cerium gallium bromide Ce₃GaBr₃ (Pm-3m); r2SCAN+rVV10; cohesive energy Ec: 4.41 eV/atom; density of states at the Fermi level: 0.54 per eV per atom; Sommerfeld parameter γ from the bare DOS at EF: 8.89 mJ/(mol K²); mass density: 5.49 g/cm^3
Al-Co-Ni compound Al₄CoNi (P2/m); PBEsol+DMFT; Sommerfeld coefficient γ: 4.308 mJ/(mol K²)
indium zirconium selenide InZrSe₂ (P-3m1); r2SCAN+rVV10; distance to the convex hull: 45 meV/atom; cohesive energy Ec: 4.64 eV/atom; density of states at the Fermi level: 0.37 per eV per atom; Sommerfeld parameter γ from the bare DOS at EF: 3.52 mJ/(mol K²); mass density: 6.05 g/cm^3
CrNi3As4 (P2/m); r²SCAN; distance to the convex hull: 43 meV/atom; cohesive energy Ec: 3.90 eV/atom; density of states at the Fermi level: 0.44 per eV per atom; Sommerfeld parameter γ from the bare DOS at EF: 8.32 mJ/(mol K²); mass density: 7.45 g/cm^3
Ni₅SbTe₂ (I4/mmm); PBEsol+DMFT; Sommerfeld coefficient γ: 15.520 mJ/(mol K²)
scandium cobalt telluride Sc₁₂Co₅Te (Immm); r²SCAN; distance to the convex hull: 4 meV/atom; cohesive energy Ec: 4.44 eV/atom; density of states at the Fermi level: 0.43 per eV per atom; Sommerfeld parameter γ from the bare DOS at EF: 18.4 mJ/(mol K²); mass density: 4.54 g/cm^3; ΔHf (incl. SOC): -0.315 eV/atom
Ti2ZrMoC4 (Pmmm); PBEsol+DMFT; Sommerfeld coefficient γ: 8.152 mJ/(mol K²)
amorphous Si60B32Zr8 oxide; r2SCAN+rVV10 (remark: a learned potential made the glass); S_vib at T = 300 K: 1.76 k_B per atom; zero-point energy: 109 meV/atom
niobium vanadium silicide NbVSi₄ (P2); r²SCAN; distance to the convex hull: 30 meV/atom; cohesive energy Ec: 5.43 eV/atom; density of states at the Fermi level: 0.44 per eV per atom; Sommerfeld parameter γ from the bare DOS at EF: 6.18 mJ/(mol K²); mass density: 5.21 g/cm^3
alpha-Hf; r²SCAN; vibrational entropy S_vib at T = 50 K: 6.3 J/(mol K); vibrational entropy S_vib at T = 100 K: 17.9 J/(mol K); vibrational entropy S_vib at T = 200 K: 33.4 J/(mol K); vibrational entropy S_vib at T = 298 K: 43.0 J/(mol K); vibrational entropy S_vib at T = 600 K: 60.2 J/(mol K); vibrational entropy S_vib at T = 1000 K: 72.9 J/(mol K); vs experiment: standard entropy = 43.56 J/(mol K) (hcp, 298.15 K)
Hf-Ta-Ru compound Hf₃TaRu₂ (P4/mmm); r²SCAN; distance to the convex hull: 52 meV/atom; cohesive energy Ec: 7.13 eV/atom; density of states at the Fermi level: 0.65 per eV per atom; Sommerfeld parameter γ from the bare DOS at EF: 9.18 mJ/(mol K²); mass density: 14.22 g/cm^3; ΔHf (incl. SOC): -0.534 eV/atom
Cu2VTeS3 (Cm); PBEsol+DMFT; Sommerfeld coefficient γ: 11.662 mJ/(mol K²)
Co-Pd compound CoPd₃ (P6₃/mmc); r²SCAN; distance to the convex hull: 47 meV/atom; cohesive energy Ec: 4.23 eV/atom; density of states at the Fermi level: 1.05 per eV per atom; Sommerfeld parameter γ from the bare DOS at EF: 9.84 mJ/(mol K²); mass density: 11.02 g/cm^3
NaZnP (P4/nmm); r²SCAN; vibrational entropy S_vib at T = 50 K: 8.1 J/(mol K); vibrational entropy S_vib at T = 100 K: 30.3 J/(mol K); vibrational entropy S_vib at T = 200 K: 69.3 J/(mol K); vibrational entropy S_vib at T = 298 K: 96.3 J/(mol K); vibrational entropy S_vib at T = 600 K: 146.7 J/(mol K); vibrational entropy S_vib at T = 1000 K: 184.5 J/(mol K)
Th₄PSe₄ (C2/m); r2SCAN+rVV10; distance to the convex hull: 28 meV/atom; cohesive energy Ec: 6.29 eV/atom; density of states at the Fermi level: 0.41 per eV per atom; Sommerfeld parameter γ from the bare DOS at EF: 8.64 mJ/(mol K²); mass density: 8.34 g/cm^3; ΔHf (incl. SOC): -1.865 eV/atom
Zr-Ni-Cu compound ZrNi₄Cu (F-43m); r²SCAN; distance to the convex hull: 0.0 meV/atom; cohesive energy Ec: 5.04 eV/atom; density of states at the Fermi level: 0.59 per eV per atom; Sommerfeld parameter γ from the bare DOS at EF: 8.28 mJ/(mol K²); mass density: 8.73 g/cm^3
Co₄Zn₄Sn₂SiGe (Imm2); PBEsol+DMFT; Sommerfeld coefficient γ: 20.71 mJ/(mol K²)
calcium platinum gold silicide Ca₂Pt₃AuSi₄ (P-4m2); r²SCAN; distance to the convex hull: 6 meV/atom; cohesive energy Ec: 5.22 eV/atom; density of states at the Fermi level: 0.36 per eV per atom; Sommerfeld parameter γ from the bare DOS at EF: 8.5 mJ/(mol K²); mass density: 9.11 g/cm^3; ΔHf (incl. SOC): -0.886 eV/atom
nickel tantalum oxide NiTa₂O₆ (P321); r2SCAN+U; Cv (T = 50 K): 20.7 J/(mol K); Cv (T = 100 K): 63.0 J/(mol K); Cv (T = 200 K): 131.4 J/(mol K); Cv (T = 298 K): 168.3 J/(mol K); Cv (T = 600 K): 207.0 J/(mol K); Cv (T = 1000 K): 217.8 J/(mol K)
Sc-Co-In compound Sc₃CoIn (P6₃/mmc), uniaxial strain ε = -1.6% along [1-100]; PBEsol+DMFT; Sommerfeld coefficient γ: 13.100 mJ/(mol K²)
GaAl3N4 (Pmn21); r²SCAN; Cv (T = 50 K): 5.6 J/(mol K); Cv (T = 100 K): 29.6 J/(mol K); Cv (T = 200 K): 83.2 J/(mol K); Cv (T = 298 K): 124.0 J/(mol K); Cv (T = 600 K): 174.4 J/(mol K); Cv (T = 1000 K): 189.6 J/(mol K)
GeSi₃ (Cmcm); GGA-PBEsol; lowest zone-center optical phonon frequency (negative if imaginary): 78.44 cm^-1; average linear thermal expansion coefficient at 300 K: 3.099 10⁻⁶/K; average Grüneisen parameter at 300 K: 0.487; CP(T = 300 K): 83.16 J/(mol K); entropy at 298.15 K: 90.72 J/(mol K)
Ti₃CS (Cmcm); PBEsol+DMFT at 600 K with a fixed double counting; share of the density of states projected onto magnetic ions at the poorer gap edge in dynamical mean-field theory (0 if there is no gap or a wide band sets it): 0.00 %; electronic heat capacity coefficient by DMFT: 6.5 mJ/(mol K²)
Fe₂AlB₂ MAB phase; PBEsol+DMFT; Sommerfeld coefficient γ: 26.295 mJ/(mol K²)